DFT results

Calculations on Ba4AlGe3 (Pmm2, orthorhombic) with r2SCAN yield a log moment slope with log volume of -0.69 and a hydrostatic bulk modulus of 29.9 GPa.
Calculations on In2GaAlTe4 (C2, monoclinic) with r2SCAN+SOC (remark: The undoped crystal's own electrons and holes change the coefficient by 10 μV/K or more up to 10¹⁹ per cm³ at 600 K and up to 10²⁰ at 900 K, and the second set's often at heavier doping and lower temperature too. Those values, of which some even have their sign reversed, hang on the gap, and on giving electrons and holes the same relaxation time. r2SCAN usually makes a gap too narrow. HSE06 gives these bands a gap of 0.70 eV) yield a undoped Seebeck coefficient (300 K) of -357 μV/K, a undoped Seebeck coefficient (600 K) of -236 μV/K and a undoped Seebeck coefficient (900 K) of -173 μV/K.
With r2SCAN+rVV10, we obtain for a-As48Se52 (remark: a learned potential made the glass; its conductivities tend to be high) a Cahill-Pohl minimum thermal conductivity at 300 K of 0.27 W/(m K), a Cahill-Pohl minimum thermal conductivity at high temperature of 0.27 W/(m K), a longitudinal speed of sound of 2.24 km/s and a transverse speed of sound of 1.16 km/s.
With r2SCAN, we obtain for the (321) face of Mg3Pt17Ga4 (Pmmm, orthorhombic) a surface energy of 1.55 J/m².
Calculations on Cl on F's site in hexagonal RbMgF3 (P63/mmc) (site 6h at 0.52 0.04 0.25) with r2SCAN with HSE06 band edges yield an emission width at 300 K (electron capture at charge +1) of 0.74 eV.
With PBEsol, we obtain for Hg3STe2 (Imm2, orthorhombic) a lowest optical phonon at the zone centre (negative if imaginary) of 20.62 cm⁻¹.
Calculations on NaVH3BP2O10 (C2/c, monoclinic) with HSE06 yield an electronic permittivity of 2.71, a refractive index of 1.65, a birefringence of 0.066, a reflectance below the gap of 0.059 and an electronic polarisability of 15.2 Å³ per formula unit.
Calculations on Co2(TeO3)F2 (Pnma, orthorhombic) with r2SCAN+U yield a largest atomic moment of 2.62 μB, a magnetisation of 0.00 T and a lead of parallel spins over the best other order of -9 meV per magnetic atom.
With PBEsol, we obtain for CaMgIn2 (Fm-3m, cubic) a lowest optical phonon at the zone centre (negative if imaginary) of 84.54 cm⁻¹.
Calculations on C26H46O4 (P-1, triclinic) with r2SCAN+rVV10 yield an electron mass (at 22° from the normal to the bc plane) of 1.8 m_e and an electron mass (at 13° from [1−10]) of 3.3 m_e.
Calculations on Hf2CrMn3 (R-3m) with r2SCAN yield a net magnetic moment of 0.58 μB per atom.
With r2SCAN, we obtain for Sb3O4F (Cc) an energy above hull of 26 meV/atom, a cohesive energy of 4.05 eV/atom, a density of 5.22 g/cm³ and a formation energy with spin-orbit coupling of -1.554 eV/atom.
With HSE06, we obtain for the (101) surface of Ta4GeSi (P4/mcc) (3.9 Å film) (remark: doubtful: it includes the strain energy of another functional's geometry) a surface energy of 2.42 J/m².
With r2SCAN, we obtain for ScTiN2 (R-3m, rhombohedral) a vibrational free energy (50 K) of 73 meV/atom, a vibrational free energy (100 K) of 73 meV/atom, a vibrational free energy (200 K) of 68 meV/atom, a vibrational free energy (298 K) of 56 meV/atom, a vibrational free energy (600 K) of -14 meV/atom and a vibrational free energy (1000 K) of -162 meV/atom.
Calculations on Sc5Sb4Te (Immm, orthorhombic) with r2SCAN+rVV10 yield a field gradient Vzz (Te) of -2.42 ×10²¹ V/m² and a field gradient's asymmetry (Te) of 0.25.
With r2SCAN, we obtain for W2FePt (I4/mmm, tetragonal) an electrons per atom (filled shells, W 5d) of 5.0, a band centre from the Fermi level (filled shells, W 5d) of -3.11 eV, an electrons per atom (filled shells, Fe 3d) of 6.6, a band centre from the Fermi level (filled shells, Fe 3d) of -2.87 eV, an electrons per atom (filled shells, Pt 5d) of 8.8 and a band centre from the Fermi level (filled shells, Pt 5d) of -4.63 eV.
With r2SCAN+rVV10, we obtain for MnCr2Te6 (C2/m) an elastic constant (C46) of 9.4 GPa.
With r2SCAN+rVV10, we obtain for Cs2RhOCl5 (Cmcm, orthorhombic) an energy above hull of 65 meV/atom, a cohesive energy of 3.32 eV/atom and a density of 3.80 g/cm³.
Calculations on Sr2Zn3Ga4Al (P-4m2) with r2SCAN yield a calculated band gap of 0.00 eV.
With r2SCAN+U, we obtain for Sr3Ti5O12 (C2/c, monoclinic) a nearest neighbours (Ti–O) of 1.82 Å and a nearest neighbours (Sr–O) of 2.51 Å.
With r2SCAN+rVV10, we obtain for calcite calcium carbonate (R-3c, rhombohedral) a density of 2.75 g/cm³, an energy above competing phases of 9 meV/atom and a cohesive energy of 6.17 eV/atom. Measurements on it find a density of 2.71 g/cm³ (calcite, 298 K) and a cohesive energy of 2849.3 kJ/mol (298 K, enthalpy of atomisation at 298.15 K).
With r2SCAN, we obtain for SrCaNi2As2 (P-3m1) a width of hyperbolic range of 0.37 eV and a mean interband ε2 from 800 to 2500 nm of 14.
Calculations on SrZnGa2Sn (Imm2, orthorhombic) with r2SCAN yield a calculated band gap of 0.00 eV.
With r2SCAN+SOC, we obtain for holes in RbBe2(BO3)F2 (rubidium beryllium fluoroborate) (R32, rhombohedral) a Seebeck coefficient at 900 K (doping 1e+18 per cm³) of 834 μV/K, a Seebeck coefficient at 900 K (doping 1e+19 per cm³) of 636 μV/K, a Seebeck coefficient at 900 K (doping 1e+20 per cm³) of 438 μV/K and a Seebeck coefficient at 900 K (doping 1e+21 per cm³) of 242 μV/K.
Calculations on orthorhombic SrCaGe(100) with a cubic LaPd3(111) overlayer with r2SCAN+rVV10 (remark: this method failed a lab check: work of separation) yield a work of separation of 1.32 J/m².
With r2SCAN, we obtain for Ba3Ce2NpN6 (C2/m, monoclinic) a nearest neighbours (Np–N) of 2.21 Å, a nearest neighbours (Ce–N) of 2.48 Å and a nearest neighbours (Ba–N) of 2.86 Å.
With r2SCAN, we obtain for HfZrTiNi4As4 (Pm, monoclinic) a states at Fermi level with spin-orbit coupling of 0.23 per eV per atom.
With r2SCAN+D3(BJ)-ATM, we obtain for ScZrZn (P4/nmm) a volume of 20.3 Å³ per atom.
Calculations on NbWS4 (P2/m, monoclinic) with HISS+SOC yield a density of states within about 0.4 eV of the Fermi level of 0.379 states/eV per atom.
With r2SCAN, we obtain for InSbO4 (indium antimonate) (P21/c, monoclinic) (at T = 300 K) a frequency below which heat is carried in 100 nm grains (50%) of 119 cm-1 and a frequency below which heat is carried in 100 nm grains (90%) of 242 cm-1.
Calculations on MnIr2 (Cmmm, orthorhombic) ([010] axis strained uniaxially by +2.4%) with PBEsol yield a volume of 13.4 Å³ per atom.
With r2SCAN+rVV10, we obtain for wurtzite indium bismuthide an electrons per atom (filled shells, In 5s) of 1.2, a band centre from the Fermi level (filled shells, In 5s) of -5.64 eV, an electrons per atom (filled shells, In 5p) of 1.8, an electrons per atom (filled shells, Bi 6s) of 1.6, a band centre from the Fermi level (filled shells, Bi 6s) of -11.03 eV and an electrons per atom (filled shells, Bi 6p) of 3.4.